Calculated properties

Calculations on orthorhombic Bi2NiUO8 (bismuth nickel uranium oxide) (space group Cmmm, No. 65) with HSE06 yield a calculated electronic band gap of 0.00 eV. Calculations on orthorhombic ordered Ba0.5Sr1.5Sn (space group Pmc21, No. 26) with r2SCAN yield a C11 of 49.6 GPa, a C12 of 21.6 GPa, a C13 of 16.2 GPa, a C22 of 48.4 GPa, a C23 of 15.6 GPa and a C33 of 37.4 GPa. Calculations on a random solid solution of (LaxDy1−x)2O3 (x = 0.25) (space group Ia-3, No. 206) with r2SCAN yield a mean atomic volume of 15.7 Å³ per atom. Calculations on holes in triclinic Na2UW2O10 (sodium uranium tungsten oxide) (space group P-1, No. 2) with HSE06+SOC (remark: The holes are so heavy that they may hop rather than move in bands, which the calculation assumes) yield a thermoelectric power (TEP) at 300 K with doping of 1e+18 per cubic centimetre of 676 μV/K, a thermoelectric power (TEP) at 300 K with doping of 1e+19 per cubic centimetre of 478 μV/K, a thermoelectric power (TEP) at 300 K with doping of 1e+20 per cubic centimetre of 281 μV/K and a thermoelectric power (TEP) at 300 K with doping of 1e+21 per cubic centimetre of 93 μV/K.